r²SCAN+U predicts that Fe₃Cr₂Sn(PO₄)₆ in No. 1 has a distance to the convex hull of 71 meV per atom, a total density of states (TDOS) at E_F of 0.22 per eV per atom, a bare Sommerfeld coefficient of 18.7 mJ/(mol K²), a crystal density of 3.64 g/cm3 and a ΔH_f (incl. SOC) of -2.237 eV atom⁻¹.
r2SCAN gives intermetallic NiPt₆Ag in No. 123 a distance to the convex hull of 33 meV per atom, an energy of cohesion of 5.24 eV atom⁻¹, a total density of states (TDOS) at E_F of 0.85 per eV per atom, a bare Sommerfeld coefficient of 16.00 mJ/(mol K²), a crystal density of 18.55 g/cm3 and a ΔH_f (incl. SOC) of -0.027 eV atom⁻¹.
r2SCAN predicts that intermetallic Ta₆MnRu₅ in No. 71 has a distance to the convex hull of 74 meV per atom, an energy of cohesion of 7.19 eV atom⁻¹, a total density of states (TDOS) at E_F of 0.66 per eV per atom, a bare Sommerfeld coefficient of 18.7 mJ/(mol K²), a crystal density of 14.66 g/cm3 and a ΔH_f (incl. SOC) of -0.328 eV atom⁻¹.
r2SCAN predicts that intermetallic Zr₂AgIn in No. 123 has a distance to the convex hull of 54 meV per atom, an energy of cohesion of 4.39 eV atom⁻¹, a total density of states (TDOS) at E_F of 0.78 per eV per atom, a bare Sommerfeld coefficient of 7.40 mJ/(mol K²) and a crystal density of 8.08 g/cm3.
r2SCAN predicts that La₂Co₃NiP₄ (lanthanum cobalt nickel phosphide) in No. 115 has a distance to the convex hull of 44 meV per atom, an energy of cohesion of 5.01 eV atom⁻¹, a total density of states (TDOS) at E_F of 0.40 per eV per atom, a bare Sommerfeld coefficient of 9.4 mJ/(mol K²) and a crystal density of 6.97 g/cm3.
r²SCAN+rVV10 predicts that Ti₃Te₄ (titanium telluride) in No. 12 has a distance to the convex hull of 0.0 meV per atom, an energy of cohesion of 4.41 eV atom⁻¹, a total density of states (TDOS) at E_F of 0.55 per eV per atom, a bare Sommerfeld coefficient of 9.03 mJ/(mol K²), a crystal density of 6.30 g/cm3 and a ΔH_f (incl. SOC) of -0.867 eV atom⁻¹.
r2SCAN gives AgTi₃S₆ (silver titanium sulfide) in No. 163 a distance to the convex hull of 1 meV per atom, an energy of cohesion of 4.82 eV atom⁻¹, a total density of states (TDOS) at E_F of 0.41 per eV per atom, a bare Sommerfeld coefficient of 9.7 mJ/(mol K²) and a crystal density of 3.76 g/cm3.
r2SCAN predicts that intermetallic Sc₅CoRh₂ in No. 55 has a distance to the convex hull of 38 meV per atom, an energy of cohesion of 5.06 eV atom⁻¹, a total density of states (TDOS) at E_F of 0.42 per eV per atom, a bare Sommerfeld coefficient of 7.84 mJ/(mol K²) and a crystal density of 5.64 g/cm3.
r2SCAN gives CuZn₂MnS₄ (copper zinc manganese sulfide) in No. 121 a distance to the convex hull of 37 meV per atom, an energy of cohesion of 3.54 eV atom⁻¹, a total density of states (TDOS) at E_F of 0.36 per eV per atom, a bare Sommerfeld coefficient of 6.72 mJ/(mol K²) and a crystal density of 4.06 g/cm3.
r²SCAN+rVV10 predicts that RbPa₃S₆ (rubidium protactinium sulfide) in No. 11 has a distance to the convex hull of 66 meV per atom, an energy of cohesion of 5.82 eV atom⁻¹, a total density of states (TDOS) at E_F of 0.57 per eV per atom, a bare Sommerfeld coefficient of 13.5 mJ/(mol K²), a crystal density of 6.26 g/cm3 and a ΔH_f (incl. SOC) of -1.832 eV atom⁻¹.
r2SCAN gives intermetallic MgNiRuAl in No. 216 a distance to the convex hull of 69 meV per atom, an energy of cohesion of 4.46 eV atom⁻¹, a total density of states (TDOS) at E_F of 0.36 per eV per atom, a bare Sommerfeld coefficient of 3.40 mJ/(mol K²) and a crystal density of 6.65 g/cm3.
r2SCAN predicts that PtSe₂ (platinum selenide) in No. 63 has a distance to the convex hull of 113 meV per atom, an energy of cohesion of 3.92 eV atom⁻¹, a total density of states (TDOS) at E_F of 0.30 per eV per atom, a bare Sommerfeld coefficient of 2.10 mJ/(mol K²), a crystal density of 9.65 g/cm3 and a ΔH_f (incl. SOC) of -0.330 eV atom⁻¹. In the lab, PtSe2 (P-3m1) shows a density of 9.53 g/cm³.
r2SCAN predicts that intermetallic SrAg in No. 62 has a distance to the convex hull of 0.0 meV per atom, an energy of cohesion of 2.62 eV atom⁻¹, a total density of states (TDOS) at E_F of 0.57 per eV per atom, a bare Sommerfeld coefficient of 2.66 mJ/(mol K²) and a crystal density of 5.14 g/cm3. Experiment gives SrAg (orthorhombic, Pnma) a density of 5.13 g/cm³ (X-ray diffraction).
r2SCAN predicts that intermetallic Ni₅In in No. 65 has a distance to the convex hull of 72 meV per atom, an energy of cohesion of 4.28 eV atom⁻¹, a total density of states (TDOS) at E_F of 0.91 per eV per atom, a bare Sommerfeld coefficient of 12.90 mJ/(mol K²) and a crystal density of 9.46 g/cm3.
r2SCAN gives intermetallic V₃WMo₃ in No. 11 a distance to the convex hull of 19 meV per atom, an energy of cohesion of 5.66 eV atom⁻¹, a total density of states (TDOS) at E_F of 0.57 per eV per atom, a bare Sommerfeld coefficient of 9.38 mJ/(mol K²), a crystal density of 10.16 g/cm3 and a ΔH_f (incl. SOC) of -0.101 eV atom⁻¹.
r²SCAN+rVV10 gives La4Bi2SbN2 in C2/m a distance to the convex hull of 69 meV per atom, an energy of cohesion of 5.14 eV atom⁻¹, a total density of states (TDOS) at E_F of 0.14 per eV per atom, a bare Sommerfeld coefficient of 2.97 mJ/(mol K²), a crystal density of 7.20 g/cm3 and a ΔH_f (incl. SOC) of -1.329 eV atom⁻¹.
r²SCAN+U+rVV10 gives Cu₅IrCl₁₂ (copper iridium chloride) in No. 12 a distance to the convex hull of 10 meV per atom, a total density of states (TDOS) at E_F of 0.27 per eV per atom, a bare Sommerfeld coefficient of 11.7 mJ/(mol K²), a crystal density of 4.17 g/cm3 and a ΔH_f (incl. SOC) of -0.728 eV atom⁻¹.
r2SCAN predicts that intermetallic La₂Ni₄CuSn₃ in No. 115 has a distance to the convex hull of 48 meV per atom, an energy of cohesion of 4.46 eV atom⁻¹, a total density of states (TDOS) at E_F of 0.68 per eV per atom, a bare Sommerfeld coefficient of 16.0 mJ/(mol K²), a crystal density of 7.97 g/cm3 and a ΔH_f (incl. SOC) of -0.451 eV atom⁻¹.
r2SCAN predicts that Ag₂MgInS₄ (silver magnesium indium sulfide) in No. 82 has a distance to the convex hull of 95 meV per atom, an energy of cohesion of 3.35 eV atom⁻¹, a total density of states (TDOS) at E_F of 0.85 per eV per atom, a bare Sommerfeld coefficient of 16.00 mJ/(mol K²) and a crystal density of 4.23 g/cm3.
r2SCAN predicts that intermetallic MgCu₁₄Ga in No. 38 has a distance to the convex hull of 53 meV per atom, an energy of cohesion of 3.70 eV atom⁻¹, a total density of states (TDOS) at E_F of 0.32 per eV per atom, a bare Sommerfeld coefficient of 12.2 mJ/(mol K²) and a crystal density of 8.51 g/cm3.
r²SCAN+rVV10 predicts that La3Sb2As in Immm has a distance to the convex hull of 22 meV per atom, an energy of cohesion of 5.16 eV atom⁻¹, a total density of states (TDOS) at E_F of 0.07 per eV per atom, a bare Sommerfeld coefficient of 0.96 mJ/(mol K²), a crystal density of 6.17 g/cm3 and a ΔH_f (incl. SOC) of -1.607 eV atom⁻¹.
r²SCAN+rVV10 predicts that CsFeTiSe₃ (cesium iron titanium selenide) in No. 11 has a distance to the convex hull of 31 meV per atom, an energy of cohesion of 4.26 eV atom⁻¹, a total density of states (TDOS) at E_F of 0.27 per eV per atom, a bare Sommerfeld coefficient of 3.78 mJ/(mol K²) and a crystal density of 5.05 g/cm3.
r²SCAN+rVV10 predicts that La₃CuGaSe₇ (lanthanum copper gallium selenide) in No. 173 has a distance to the convex hull of 23 meV per atom, an energy of cohesion of 4.89 eV atom⁻¹, a total density of states (TDOS) at E_F of 0.47 per eV per atom, a bare Sommerfeld coefficient of 13.4 mJ/(mol K²) and a crystal density of 6.05 g/cm3.
r2SCAN predicts that intermetallic IrPd₂Sn₄ in No. 166 has a distance to the convex hull of 70 meV per atom, an energy of cohesion of 4.40 eV atom⁻¹, a total density of states (TDOS) at E_F of 0.33 per eV per atom, a bare Sommerfeld coefficient of 5.46 mJ/(mol K²), a crystal density of 9.95 g/cm3 and a ΔH_f (incl. SOC) of -0.334 eV atom⁻¹.
r2SCAN gives Ti3Ta2Nb7 in Immm a distance to the convex hull of 43 meV per atom, an energy of cohesion of 6.21 eV atom⁻¹, a total density of states (TDOS) at E_F of 1.47 per eV per atom, a bare Sommerfeld coefficient of 41.6 mJ/(mol K²), a crystal density of 9.00 g/cm3 and a ΔH_f (incl. SOC) of 0.038 eV atom⁻¹.
r2SCAN predicts that intermetallic ScPdAu in No. 63 has a distance to the convex hull of 85 meV per atom, an energy of cohesion of 4.66 eV atom⁻¹, a total density of states (TDOS) at E_F of 0.55 per eV per atom, a bare Sommerfeld coefficient of 3.87 mJ/(mol K²), a crystal density of 10.86 g/cm3 and a ΔH_f (incl. SOC) of -0.828 eV atom⁻¹.
r2SCAN predicts that intermetallic Rh₂VIn in No. 139 has a distance to the convex hull of 54 meV per atom, an energy of cohesion of 4.91 eV atom⁻¹, a total density of states (TDOS) at E_F of 0.54 per eV per atom, a bare Sommerfeld coefficient of 5.12 mJ/(mol K²) and a crystal density of 10.22 g/cm3.
r2SCAN gives BaFe₈As₄ (barium iron arsenide) in No. 87 a distance to the convex hull of 35 meV per atom, an energy of cohesion of 4.18 eV atom⁻¹, a total density of states (TDOS) at E_F of 0.44 per eV per atom, a bare Sommerfeld coefficient of 13.4 mJ/(mol K²) and a crystal density of 6.91 g/cm3.
r²SCAN+rVV10 gives NaPaSe₂ (sodium protactinium selenide) in No. 166 a distance to the convex hull of 32 meV per atom, an energy of cohesion of 4.84 eV atom⁻¹, a total density of states (TDOS) at E_F of 0.41 per eV per atom, a bare Sommerfeld coefficient of 3.92 mJ/(mol K²), a crystal density of 6.74 g/cm3 and a ΔH_f (incl. SOC) of -1.489 eV atom⁻¹.
r²SCAN+rVV10 gives Ag₃BrCl₃ in No. 11 a distance to the convex hull of 12 meV per atom, an energy of cohesion of 2.72 eV atom⁻¹, a total density of states (TDOS) at E_F of 0.57 per eV per atom, a bare Sommerfeld coefficient of 9.38 mJ/(mol K²) and a crystal density of 5.33 g/cm3.
r2SCAN gives intermetallic HfCu₄Zn₈ in No. 139 a distance to the convex hull of 7 meV per atom, an energy of cohesion of 2.75 eV atom⁻¹, a total density of states (TDOS) at E_F of 0.33 per eV per atom, a bare Sommerfeld coefficient of 10.0 mJ/(mol K²), a crystal density of 8.96 g/cm3 and a ΔH_f (incl. SOC) of -0.157 eV atom⁻¹.
r2SCAN gives RbK₃(O₂)₃ in No. 167 a distance to the convex hull of 41 meV per atom, an energy of cohesion of 3.03 eV atom⁻¹, a total density of states (TDOS) at E_F of 0.91 per eV per atom, a bare Sommerfeld coefficient of 21.4 mJ/(mol K²) and a crystal density of 2.50 g/cm3.